When Si on P's site in Ca2P2Se6 (R-3) is calculated with r²SCAN+rVV10, against HSE06's band edges (remark: relaxed again to a c axis 10% shorter than its try's), the donor ionisation energy (E$_C$ − E$_D$) is 3.16 eV, the dopant acceptor level above the VBM is 0.73 eV and the deepest defect level measured from the nearest band edge is 0.73 eV.
We ran r²SCAN, against HSE06's band edges on F on O's site in Te2O5 (P21) and found that its donor ionisation energy (E$_C$ − E$_D$) is 0.50 eV, its E$_A$ − E$_V$ is 2.66 eV and its deepest defect level measured from the nearest band edge is 0.50 eV.
When the point defect Co$_{i}$ in cubic ZrBaO$_3$ is calculated with r²SCAN, against HSE06's band edges, the donor ionisation energy (E$_C$ − E$_D$) is 0.90 eV, the E$_A$ − E$_V$ is 4.53 eV and the deepest defect level measured from the nearest band edge is 1.79 eV.
When the point defect Pt$_{Al}$ in AlIn$_3$As$_4$ (P$\bar{4}$3m) is calculated with r²SCAN+rVV10, against HSE06's band edges, the donor ionisation energy (E$_C$ − E$_D$) is 0.56 eV, the E$_A$ − E$_V$ is 0.92 eV and the deepest defect level measured from the nearest band edge is 0.47 eV.
When interstitial Cu in Sc4Hf3O12 (P1) is calculated with r²SCAN, against HSE06's band edges, the donor ionisation energy (E$_C$ − E$_D$) is 1.17 eV, the deepest defect level measured from the nearest band edge is 2.40 eV and the E$_A$ − E$_V$ is 4.84 eV.
When the point defect Fe$_{i}$ in rhombohedral AlBiO$_3$ is calculated with r²SCAN, against HSE06's band edges, the donor ionisation energy (E$_C$ − E$_D$) is 0.62 eV and the deepest defect level measured from the nearest band edge is 1.99 eV.